Simulation summary

Calculations on ZnSnO in Cm with r2SCAN+rVV10 yield a magnetic moment of 0.00 μB/formula unit. With r²SCAN, we obtain for cubic GeLa2Pd6 in Fm-3m, cubic a magnetic moment of 0.00 μB/formula unit. Calculations on Pu(IO3)4 in P42/n with r2SCAN+rVV10 yield a magnetic moment of 4.00 μB/formula unit. With r2SCAN+rVV10, we obtain for Ga4SbAsP2 in Pc a magnetic moment of 0.00 μB/formula unit. Calculations on orthorhombic Cd3CoS4 in Amm2, orthorhombic with PBE (remark: another spin order may be lower) yield a magnetic moment of 3.00 μB/formula unit. With r²SCAN, we obtain for hexagonal As2Be3Li3Si in P-6m2, hexagonal a magnetic moment of 0.00 μB/formula unit. With r2SCAN+rVV10, we obtain for Sc3AsO6 in P-1 a magnetic moment of 0.00 μB/formula unit. Calculations on hexagonal Ba3OSi in P63/m, hexagonal with HSEsol yield a magnetic moment of 0.00 μB/formula unit. Calculations on trigonal N2Sr3 in P-3m1, trigonal with r²SCAN yield a magnetic moment of 0.00 μB/formula unit. Calculations on cubic Au3K4 in I-43d, cubic with PBE yield a magnetic moment of 0.00 μB/formula unit. Calculations on monoclinic O8Ta2TiY in P2, monoclinic with r²SCAN (remark: another spin order may be lower) yield a magnetic moment of 1.00 μB/formula unit. Calculations on Pb3Fe2Si4O14 in P321 with PBE+U yield a magnetic moment of 0.00 μB/formula unit. With r²SCAN, we obtain for tetragonal F4RbTi in P4/nmm, tetragonal a magnetic moment of 0.00 μB/formula unit. Calculations on trigonal AlGeHSr in P3m1, trigonal with r2SCANh yield a magnetic moment of 0.00 μB/formula unit. Calculations on M'-LuO4Ta with r²SCAN yield a magnetic moment of 0.00 μB/formula unit. Calculations on Ni4TiSnO8 in F-43m with PBEsol (remark: not the ground state) yield a magnetic moment of 8.00 μB/formula unit.